{"compound": "hexagonal Cu₂GeLa₂Sn", "space_group": "No. 187", "method": "DFT-LDA", "volume [Å³/atom]": 22.1}
{"compound": "monoclinic F₈LiZn₃", "space_group": "No. 8", "method": "r2SCAN meta-GGA", "volume [Å³/atom]": 12.9}